{"formula": "Cu3POSe3", "sg": "Cm, monoclinic", "case": "holes", "xc": "r2SCAN + SOC", "remark": "The undoped crystal's own electrons and holes change the coefficient by 10 μV/K or more up to 10¹⁸ per cm³ at 600 K and up to 10¹⁹ at 900 K, and the second set's often at heavier doping and lower temperature too. Those values, of which some even have their sign reversed, hang on the gap, and on giving electrons and holes the same relaxation time. r2SCAN usually makes a gap too narrow. HSE06 gives these bands a gap of 1.28 eV", "highest power factor over relaxation time (with a coefficient of at least 100 microvolt per K, 600 K) [×10¹⁰ W/(m K² s)]": 12}
{"formula": "rhombohedral CaC6", "case": "negative charge carriers (e⁻)", "xc": "r2SCAN + SOC", "remark": "The undoped crystal's own electrons and holes change the coefficient by 10 μV/K or more up to 10²⁰ per cm³ at 300 K, up to 10²¹ at 600 K and up to 10²¹ at 900 K, and the second set's often at heavier doping and lower temperature too. Those values hang on the overlap, and on giving electrons and holes the same relaxation time. r2SCAN can close a real gap. HSE06 gives these bands no gap", "highest power factor over relaxation time (300 K) [×10¹⁰ W/(m K² s)]": 0.20, "highest power factor over relaxation time (600 K) [×10¹⁰ W/(m K² s)]": 0.79, "highest power factor over relaxation time (900 K) [×10¹⁰ W/(m K² s)]": 1.9}
{"formula": "orthorhombic SnSe", "sg": "Pnma, orthorhombic", "case": "holes", "xc": "HSE06 + SOC", "highest power factor over relaxation time (300 K) [×10¹⁰ W/(m K² s)]": 11, "highest power factor over relaxation time (600 K) [×10¹⁰ W/(m K² s)]": 27, "highest power factor over relaxation time (900 K) [×10¹⁰ W/(m K² s)]": 43}
{"formula": "Ag2CdSiSe4", "sg": "I-42m, tetragonal", "case": "holes", "xc": "HSE06 + SOC", "highest power factor over relaxation time (300 K) [×10¹⁰ W/(m K² s)]": 13, "highest power factor over relaxation time (600 K) [×10¹⁰ W/(m K² s)]": 33, "highest power factor over relaxation time (900 K) [×10¹⁰ W/(m K² s)]": 49}
{"formula": "SrAl4O7", "sg": "Pmn21, orthorhombic", "case": "negative charge carriers (e⁻)", "xc": "r2SCAN + SOC", "highest power factor over relaxation time (300 K) [×10¹⁰ W/(m K² s)]": 2.7, "highest power factor over relaxation time (600 K) [×10¹⁰ W/(m K² s)]": 7.7, "highest power factor over relaxation time (900 K) [×10¹⁰ W/(m K² s)]": 14}
{"formula": "La2MgPdO6", "sg": "P21/c, monoclinic", "case": "negative charge carriers (e⁻)", "xc": "r2SCAN + SOC", "highest power factor over relaxation time (300 K) [×10¹⁰ W/(m K² s)]": 15, "highest power factor over relaxation time (600 K) [×10¹⁰ W/(m K² s)]": 29, "highest power factor over relaxation time (900 K) [×10¹⁰ W/(m K² s)]": 33}
{"formula": "Na2PdF4", "sg": "P21/c, monoclinic", "case": "holes", "xc": "r2SCAN + SOC", "highest power factor over relaxation time (300 K) [×10¹⁰ W/(m K² s)]": 22, "highest power factor over relaxation time (600 K) [×10¹⁰ W/(m K² s)]": 31, "highest power factor over relaxation time (900 K) [×10¹⁰ W/(m K² s)]": 35}
{"formula": "AgCuGeSe3", "sg": "Cc, monoclinic", "case": "holes", "xc": "r2SCAN + SOC", "remark": "The undoped crystal's own electrons and holes change the coefficient by 10 μV/K or more up to 10¹⁹ per cm³ at 300 K, up to 10²⁰ at 600 K and up to 10²⁰ at 900 K, and the second set's often at heavier doping and lower temperature too. Those values, of which some even have their sign reversed, hang on the gap, and on giving electrons and holes the same relaxation time. r2SCAN usually makes a gap too narrow. HSE06 gives these bands a gap of 0.41 eV", "highest power factor over relaxation time (300 K) [×10¹⁰ W/(m K² s)]": 11, "highest power factor over relaxation time (600 K) [×10¹⁰ W/(m K² s)]": 27, "highest power factor over relaxation time (900 K) [×10¹⁰ W/(m K² s)]": 39}
{"formula": "Ag2Ga2Te3Se", "sg": "C2", "case": "electrons", "xc": "HSE06 + SOC", "highest power factor over relaxation time (with a coefficient of at least 100 microvolt per K, 600 K) [×10¹⁰ W/(m K² s)]": 3.4, "highest power factor over relaxation time (with a coefficient of at least 100 microvolt per K, 900 K) [×10¹⁰ W/(m K² s)]": 6.8}
{"formula": "β-PbO2", "case": "holes", "xc": "r2SCAN + SOC", "remark": "The undoped crystal's own electrons and holes change the coefficient by 10 μV/K or more up to 10²⁰ per cm³ at 300 K, up to 10²¹ at 600 K and up to 10²¹ at 900 K, and the second set's often at heavier doping and lower temperature too. Those values, of which some even have their sign reversed, hang on the overlap, and on giving electrons and holes the same relaxation time. r2SCAN can close a real gap. HSE06 gives these bands a gap of 0.07 eV", "highest power factor over relaxation time (300 K) [×10¹⁰ W/(m K² s)]": 13, "highest power factor over relaxation time (600 K) [×10¹⁰ W/(m K² s)]": 32, "highest power factor over relaxation time (900 K) [×10¹⁰ W/(m K² s)]": 27}
{"formula": "AuScSnTe3", "sg": "P21/m, monoclinic", "case": "negative charge carriers (e⁻)", "xc": "r2SCAN + SOC", "remark": "The undoped crystal's own electrons and holes change the coefficient by 10 μV/K or more up to 10¹⁸ per cm³ at 300 K, up to 10¹⁹ at 600 K and up to 10²⁰ at 900 K, and the second set's often at heavier doping and lower temperature too. Those values, of which some even have their sign reversed, hang on the gap, and on giving electrons and holes the same relaxation time. r2SCAN usually makes a gap too narrow. HSE06 gives these bands a gap of 0.54 eV", "highest power factor over relaxation time (300 K) [×10¹⁰ W/(m K² s)]": 13, "highest power factor over relaxation time (600 K) [×10¹⁰ W/(m K² s)]": 31, "highest power factor over relaxation time (900 K) [×10¹⁰ W/(m K² s)]": 42}
{"formula": "C10H18CaO5", "sg": "P-1", "case": "holes", "xc": "r2SCAN + SOC", "remark": "The holes are so heavy that they may hop rather than move in bands, which the calculation assumes", "highest power factor over relaxation time (300 K) [×10¹⁰ W/(m K² s)]": 3.1}
{"formula": "K2Mg(H2P2O7)2·2H2O", "sg": "P-1, triclinic", "case": "holes", "xc": "HSE06 + SOC", "remark": "The holes are so heavy that they may hop rather than move in bands, which the calculation assumes", "highest power factor over relaxation time (300 K) [×10¹⁰ W/(m K² s)]": 3.3, "highest power factor over relaxation time (600 K) [×10¹⁰ W/(m K² s)]": 2.7, "highest power factor over relaxation time (900 K) [×10¹⁰ W/(m K² s)]": 2.4}
{"formula": "Y2Si3O3N4 melilite", "case": "negative charge carriers (e⁻)", "xc": "HSE06 + SOC", "highest power factor over relaxation time (300 K) [×10¹⁰ W/(m K² s)]": 3.2, "highest power factor over relaxation time (600 K) [×10¹⁰ W/(m K² s)]": 8.6, "highest power factor over relaxation time (900 K) [×10¹⁰ W/(m K² s)]": 15}
{"formula": "Ga2Se5", "sg": "I4/m, tetragonal", "case": "holes", "xc": "r2SCAN + SOC", "highest power factor over relaxation time (300 K) [×10¹⁰ W/(m K² s)]": 39, "highest power factor over relaxation time (600 K) [×10¹⁰ W/(m K² s)]": 60, "highest power factor over relaxation time (900 K) [×10¹⁰ W/(m K² s)]": 68}
{"formula": "Sr3P4O13", "sg": "P-1", "case": "holes", "xc": "HSE06 + SOC", "remark": "The holes are so heavy that they may hop rather than move in bands, which the calculation assumes", "highest power factor over relaxation time (300 K) [×10¹⁰ W/(m K² s)]": 5.5}
{"formula": "Cu2CdGeTe3S", "sg": "Cm", "case": "electrons", "xc": "r2SCAN + SOC", "remark": "The undoped crystal's own electrons and holes change the coefficient by 10 μV/K or more up to 10¹⁸ per cm³ at 300 K, up to 10¹⁹ at 600 K and up to 10¹⁹ at 900 K, and the second set's often at heavier doping and lower temperature too. Those values hang on the gap, and on giving electrons and holes the same relaxation time. r2SCAN usually makes a gap too narrow. HSE06 gives these bands a gap of 0.66 eV", "highest power factor over relaxation time (300 K) [×10¹⁰ W/(m K² s)]": 3.1, "highest power factor over relaxation time (600 K) [×10¹⁰ W/(m K² s)]": 10, "highest power factor over relaxation time (900 K) [×10¹⁰ W/(m K² s)]": 19}
{"formula": "LiB6C", "sg": "Amm2, orthorhombic", "case": "holes", "xc": "r2SCAN + SOC", "highest power factor over relaxation time (with a coefficient of at least 100 microvolt per K, 300 K) [×10¹⁰ W/(m K² s)]": 11}
{"formula": "C12H22CaO14", "sg": "C2, monoclinic", "case": "negative charge carriers (e⁻)", "xc": "HSE06 + SOC", "highest power factor over relaxation time (300 K) [×10¹⁰ W/(m K² s)]": 5.6, "highest power factor over relaxation time (600 K) [×10¹⁰ W/(m K² s)]": 7.0, "highest power factor over relaxation time (900 K) [×10¹⁰ W/(m K² s)]": 6.9}
{"formula": "Zn3BeSe4", "sg": "P-43m, cubic", "case": "holes", "xc": "HSE06 + SOC", "highest power factor over relaxation time (with a coefficient of at least 100 microvolt per K, 600 K) [×10¹⁰ W/(m K² s)]": 26}
{"formula": "Ca2NCl", "sg": "R-3m", "case": "electrons", "xc": "r2SCAN + SOC", "highest power factor over relaxation time (300 K) [×10¹⁰ W/(m K² s)]": 12, "highest power factor over relaxation time (600 K) [×10¹⁰ W/(m K² s)]": 32, "highest power factor over relaxation time (900 K) [×10¹⁰ W/(m K² s)]": 57}
{"formula": "BaCeO3", "sg": "Imma, orthorhombic", "case": "holes", "xc": "r2SCAN + SOC", "highest power factor over relaxation time (300 K) [×10¹⁰ W/(m K² s)]": 12, "highest power factor over relaxation time (600 K) [×10¹⁰ W/(m K² s)]": 33, "highest power factor over relaxation time (900 K) [×10¹⁰ W/(m K² s)]": 49}
{"formula": "TeSe2", "sg": "R-3m, rhombohedral", "case": "holes", "xc": "r2SCAN + SOC", "remark": "The undoped crystal's own electrons and holes change the coefficient by 10 μV/K or more up to 10¹⁹ per cm³ at 300 K, up to 10²⁰ at 600 K and up to 10²⁰ at 900 K, and the second set's often at heavier doping and lower temperature too. Those values, of which some even have their sign reversed, hang on the gap, and on giving electrons and holes the same relaxation time. r2SCAN usually makes a gap too narrow. HSE06 gives these bands a gap of 0.25 eV", "highest power factor over relaxation time (300 K) [×10¹⁰ W/(m K² s)]": 63, "highest power factor over relaxation time (600 K) [×10¹⁰ W/(m K² s)]": 130, "highest power factor over relaxation time (900 K) [×10¹⁰ W/(m K² s)]": 170}
{"formula": "irarsite (IrAsS)", "sg": "P213, cubic", "case": "negative charge carriers (e⁻)", "xc": "HSE06 + SOC", "highest power factor over relaxation time (300 K) [×10¹⁰ W/(m K² s)]": 7.2, "highest power factor over relaxation time (600 K) [×10¹⁰ W/(m K² s)]": 28, "highest power factor over relaxation time (900 K) [×10¹⁰ W/(m K² s)]": 50}